At the r²SCAN + spin-orbit coupling level, n-type carriers in TeSe5 (C2) (remark: The undoped crystal's own electrons and holes change the coefficient by 10 μV/K or more up to 10¹⁸ per cm³ at 900 K, and the second set's often at heavier doping and lower temperature too. Those values hang on the gap, and on giving electrons and holes the same relaxation time. r2SCAN usually makes a gap too narrow. HSE06 gives these bands a gap of 1.30 eV) shows a highest power factor over relaxation time (with a coefficient of at least 100 microvolt per K, 300 K) of 3.7 ×10¹⁰ W/(m K² s) and a highest power factor over relaxation time (with a coefficient of at least 100 microvolt per K, 600 K) of 26 ×10¹⁰ W/(m K² s).
According to r2SCAN meta-GGA, ZrWNi6 (P-6m2) has a volume of 12.1 Å³ per atom.
According to r2SCAN meta-GGA, LaScZnAl (F-43m) has a volume of 23.2 Å³ per atom.
According to r2SCAN meta-GGA, PtAuIn2 (P-3m1) has a reflectance (450 nm) of 50 %, a reflectance (550 nm) of 60 %, a reflectance (633 nm) of 64 % and a reflectance (650 nm) of 65 %.
At the r2SCAN meta-GGA level, Zr6CuAl2 (P-62m) shows a reflectance (450 nm) of 51 %, a reflectance (550 nm) of 56 %, a reflectance (633 nm) of 59 % and a reflectance (650 nm) of 59 %.
According to r²SCAN+rVV10, LiTlThS3 (Cmcm) has an electrons per atom (filled shells, Tl 6s) of 1.9, a band centre from the valence band top (filled shells, Tl 6s) of -3.80 eV, an electrons per atom (filled shells, Tl 6p) of 0.8, an electrons per atom (filled shells, Th 6d) of 2.3, an electrons per atom (filled shells, Th 5f) of 0.7 and a band centre from the valence band top (filled shells, Th 5f) of -1.21 eV.
At the r2SCAN meta-GGA level, Li5Mg2Cd2ZnTe5Br5 (Pmm2) shows a volume of 29.7 Å³ per atom.
According to r²SCAN+rVV10, Li2CaSiS4 (I-42m) has a volume of 19.1 Å³ per atom.